{"compound": "YbH2", "space_group": "P63/mmc", "method": "r²SCAN", "hull distance [meV/atom]": 58, "cohesive energy of the solid [eV/atom]": 2.89, "DOS at the Fermi level [per eV per atom]": 0.13, "bare Sommerfeld coefficient [mJ/(mol K²)]": 0.93, "density [g/cm3]": 9.28, "ΔEf with SOC [eV/atom]": -0.646, "expt.": "YbH2 (Pnma): formation enthalpy -43.3 kcal/mol (from dissociation pressures); YbH2 (orthorhombic, Pnma): density 8.09 g/cm³"}
{"compound": "Cu2Hf", "space_group": "#191", "method": "r²SCAN", "hull distance [meV/atom]": 42, "cohesive energy of the solid [eV/atom]": 4.86, "DOS at the Fermi level [per eV per atom]": 0.41, "bare Sommerfeld coefficient [mJ/(mol K²)]": 2.91, "density [g/cm3]": 11.44, "ΔEf with SOC [eV/atom]": -0.137}
{"compound": "Ge2VSe4", "space_group": "R-3m", "method": "r2SCAN+rVV10", "hull distance [meV/atom]": 41, "cohesive energy of the solid [eV/atom]": 3.90, "DOS at the Fermi level [per eV per atom]": 0.31, "bare Sommerfeld coefficient [mJ/(mol K²)]": 5.11, "density [g/cm3]": 5.52}
{"compound": "CrPtO2", "space_group": "#166", "method": "r2SCAN+U", "hull distance [meV/atom]": 0.0, "DOS at the Fermi level [per eV per atom]": 0.10, "bare Sommerfeld coefficient [mJ/(mol K²)]": 0.96, "density [g/cm3]": 10.38, "ΔEf with SOC [eV/atom]": -1.647}
{"compound": "Gd5Si3", "space_group": "#193", "method": "r²SCAN", "hull distance [meV/atom]": 8, "cohesive energy of the solid [eV/atom]": 4.99, "DOS at the Fermi level [per eV per atom]": 0.27, "bare Sommerfeld coefficient [mJ/(mol K²)]": 5.12, "density [g/cm3]": 7.07, "expt.": "density 7.212 g/cm³ (X-ray)"}
{"compound": "SnPt4Sc5", "space_group": "#123", "method": "r²SCAN", "hull distance [meV/atom]": 55, "cohesive energy of the solid [eV/atom]": 5.77, "DOS at the Fermi level [per eV per atom]": 0.56, "bare Sommerfeld coefficient [mJ/(mol K²)]": 13.1, "density [g/cm3]": 9.94, "ΔEf with SOC [eV/atom]": -1.137}
{"compound": "GaMoCo2", "space_group": "#225", "method": "r²SCAN", "hull distance [meV/atom]": 49, "cohesive energy of the solid [eV/atom]": 4.56, "DOS at the Fermi level [per eV per atom]": 0.67, "bare Sommerfeld coefficient [mJ/(mol K²)]": 6.28, "density [g/cm3]": 9.37}
{"compound": "YNi2In4", "space_group": "Pnma", "method": "r²SCAN", "hull distance [meV/atom]": 32, "cohesive energy of the solid [eV/atom]": 3.66, "DOS at the Fermi level [per eV per atom]": 0.42, "bare Sommerfeld coefficient [mJ/(mol K²)]": 6.86, "density [g/cm3]": 8.07}